First-principles data

cobalt hexafluorozirconate (space group R-3m) by r²SCAN+U -> Weiss constant θ -5.5 K
Ti2HfN3 (space group P-1), neutral Ti-site vacancy (V_Ti) (site 2 of 2), 24 atoms per supercell by DFT-r2SCAN -> density of states within about 0.4 eV of the Fermi energy 0.352 states/eV per atom